First-principles data

According to r²SCAN+U, rhombohedral Na4Sc3MoO8 (sodium scandium molybdenum oxide) in R-3m, #166 has a total spin moment of 0.00 μB/formula unit.
According to LDA, Fe3Co4Ni5 in Pmmm (remark: another spin order may be lower) has a total spin moment of 17.52 μB/formula unit.
At the r²SCAN+rVV10 level, rhombohedral SrThN2 (strontium thorium nitride) in R-3m, #166 shows a total spin moment of 0.00 μB/formula unit.
According to r²SCAN+rVV10, BaB2O4 in C2/c has a total spin moment of 0.00 μB/formula unit.